With r2SCAN+rVV10, we obtain for the trigonal MgBr2(0001)/tetragonal Cs2HgO2(101) interface a work of separation (WoS) of 0.136 J/m², a shortest interatomic distance across the interface of 3.58 Å and an interfacial dipole energy of 0.102 eV.
With r2SCAN, we obtain for LiIrB (Fddd) a modulus of rigidity of 74.8 GPa, an E-modulus of 196 GPa, a Poisson's ratio of 0.31, a density ρ of 9.49 g/cm3, a bulk modulus B of 173 GPa and a universal anisotropy index A^U of 0.55.
With r2SCAN, we obtain for Rh5W (Cmmm) a W–Rh nearest-neighbor distance of 2.64 Å and a closest Rh–Rh contact distance of 2.65 Å.
Calculations on Cu3PO4 (I-42m) with r2SCAN + SOC (remark: The undoped crystal's own electrons and holes change the coefficient by 10 μV/K or more up to 10²¹ per cm³ at 300 K, up to 10²¹ at 600 K and up to 10²¹ at 900 K, and the second set's often at heavier doping and lower temperature too. Those values, of which some even have their sign reversed, hang on the overlap, and on giving electrons and holes the same relaxation time. r2SCAN can close a real gap. HSE06 gives these bands a gap of 1.26 eV) yield an intrinsic carrier concentration at 300 K of 2.3e+20 cm^-3, an intrinsic carrier concentration at 600 K of 3.4e+20 cm^-3 and an intrinsic carrier concentration at 900 K of 4.7e+20 cm^-3.
With r2SCAN+rVV10, we obtain for Mo2Se3Te (P-6m2) (at 300 K) an upper cut-off frequency enclosing 50% of the integrated spectral thermal conductivity κ(ω) of 64 cm^-1 and an upper cut-off frequency enclosing 90% of the integrated spectral thermal conductivity κ(ω) of 120 cm^-1.
With PBEsol, we obtain for Al2TeO6 (P-31m) (+3% biaxial strain in the (11-20) plane) (remark: doubtful) a hole conductivity effective mass (directional harmonic mean) of 0.767 m0.
Calculations on Fe substituting for Si (FeSi) in cubic monocalcium silicate perovskite (1 in 8) with r2SCAN+rVV10 yield a net spin magnetic moment per cell of 4.003 μ_B and a highest spin moment of any atom of 3.456 μ_B.
Calculations on Cs2Se3Ti (Cmcm) with r2SCAN+rVV10 yield a mh* (∥ c) of 0.22 m0, a hole effective mass along [010] of 6.2 m0 and a hole effective mass along a of 45 m0.